| compound | symmetry | functional | remark | result |
|---|---|---|---|---|
| Cs4BeAsP | R3m | rSCAN | - | calculated lowest direct bandgap 1.513 eV |
| Ge3Sn | P-4m2, tetragonal | r2SCAN | - | formation energy from the elements 0.0 eV atom⁻¹ |
| AuGaO2 | P63/mmc | HSE06 | doubtful: differences from other cells or methods may come from unequal k-meshes, smearings or other settings | calculated lowest direct bandgap 2.765 eV |
| PbCoPtO6 | P-31c, trigonal | r2SCAN+U | - | magnetic polarization J 0.11 T; degree of spin polarisation at the Fermi energy -94 % |